Calculated properties

Compound; Space group; Theory; Remark; Result
B1 vanadium carbide; -; SCAN; -; "unit cell volume (8 atoms) 70.49 Å³; volume per atom 8.811 Å³"
Pt4PdNi5; P4/mmm; LDA; -; "unit cell volume 124.5 Å³; number of atoms in the cell 10"
Li5CuO3; Cccm; r2SCAN; -; "unit cell volume 316.4 Å³; number of atoms in the cell 36; volume per atom 8.790 Å³"
Hf4SnS3Se7; P3m1; PET-MAD-S 1.6+D3(BJ) (machine-learned potential); -; unit cell volume (15 atoms) 366.7 Å³
SnSTe; Aem2; r²SCAN+rVV10; -; "unit cell volume 335.0 Å³; number of formula units Z 4"
germanium carbide; P6_3/mmc; GFN1-xTB (tight binding); doubtful: it relaxed to a cell whose proportions differ from the given one's by over 8%; "unit cell volume 76.79 Å³; number of formula units Z 2; volume per atom 19.20 Å³"
CaAuSb; P6_3/mmc; r2SCAN; -; "unit cell volume (Z = 2) 154.0 Å³; volume per atom 25.66 Å³"
C12H10Cl2ZnN2O4; P-1; rVV10; -; "unit cell volume 322.9 Å³; number of atoms in the cell 31"
Mn2Cu5GaAs2; I4/mmm; r²SCAN+rVV10; -; unit cell volume (Z = 2) 270.8 Å³
Na2NbOsO6; R-3; PBEsol; -; unit cell volume (hexagonal axes, 30 atoms) 347.5 Å³
Na2Lu6Pd5Ag2; I4/mmm; r²SCAN+rVV10; -; "unit cell volume 638.1 Å³; number of formula units Z 2; volume per atom 21.27 Å³"
AuAg4In; Cmmm; HSE06; -; unit cell volume (Z = 2) 219.6 Å³